Computed values

monoclinic In₃Ti₇ (C2/m)
functional: r2SCAN
formation energy: -0.18 eV per atom

tetragonal Al₇Ba₂Mg (P-4m2)
functional: r2SCAN
barium 5p occupation number per atom: 5.9
occupied Ba 5p band centre relative to E_F: -13.53 eV
aluminum 3p occupation number per atom: 2.5
occupied Al 3p band centre relative to E_F: -2.58 eV

M-ErO₄Ta
functional: r2SCAN
crystallographic density D_x: 9.53 g/cc
signed distance to the hull of all other phases (positive above): -61 meV/atom

rhombohedral Al₃GaPSb₃ (R3m)
functional: r2SCAN
atomic volume: 27.2 Å^3/atom

CaHf2Ir3 (P4/mmm)
functional: r2SCAN
atomic volume: 18.4 Å^3/atom

tetragonal Ag₂AlGaTe₄ (I-4)
functional: Boltzmann equation in r²SCAN+rVV10
off-diagonal share of the lattice thermal conductivity at 300 K from r2SCAN Boltzmann transport: 5.16 %
lattice thermal conductivity anisotropy ratio κ_max/κ_min at 300 K (BTE, r2SCAN): 1.11
minimum over directions of the lattice thermal conductivity κ_l at 300 K from r2SCAN Boltzmann transport: 1.45 W m⁻¹ K⁻¹
mean phonon Γ/ω at 300 K (r2SCAN BTE): 2.89 %
mean phonon thermal conductivity κ_ph at 300 K calculated using r2SCAN with van der Waals corrections: 1.55 W m⁻¹ K⁻¹

tetragonal GeHfTa (P4/nmm)
functional: optB88-vdW
density of electronic states g(E) within roughly 0.2 eV on either side of the Fermi level: 0.398 states/eV per atom

RbNa2InBr4 (P2/m)
functional: r²SCAN+rVV10
hole eff. mass (5° from ab-plane normal): 0.52 m_0
hole effective mass along b: 3.8 m_0
m* of holes at 5° from the a-axis: 5.1 m_0

trigonal BaO₆RhRu (P312)
functional: r2SCAN
formation energy: -1.51 eV per atom

wurtzite GaN (P63mc), interstitial N, in the growth that favours it most
functional: r²SCAN with HSE06 band edges
midgap formation energy: 5.31 eV

orthorhombic Ni₆ScZn₆ (Immm)
functional: r2SCAN
atomic volume: 12.8 Å^3/atom

Re (0001) deposited on GaSe (0001) [P6₃/mmc], fit 2
functional: r²SCAN+rVV10
remark: this method failed a lab check: work of separation
interfacial work of separation: 1.00 J/m2

beta-H₃Pa
functional: r2SCAN
lightness in the CIE L*a*b* color space: 63
CIE a*: 3
CIELAB b*: 5
CIELAB chroma: 6

amorphous cobalt-nickel-boron (38 at.% Co, 33 at.% Ni and 29 at.% B)
functional: r2SCAN
remark: a learned potential made the glass; this method failed its lab check
lattice thermal conductivity κ_L at 300 K: 0.94 W m⁻¹ K⁻¹

BaCa2Ag3 (P4/mmm)
functional: r2SCAN
ε″ (interband, 3 eV): 5.6
ε″ (interband, 5 eV): 3.3

argyrodite-type Ag₈S₆Ti
functional: r2SCAN
n-type DOS effective mass: 0.28 m_0
N_c at 300 K: 3.7e+18 cm⁻³
gap to the next-higher conduction band: 0.53 eV
hole effective mass m_p*: 3.5 m_0
m_dh*: 5.4 m_0
valence band effective density of states N_v at 300 K: 3.1e+20 cm⁻³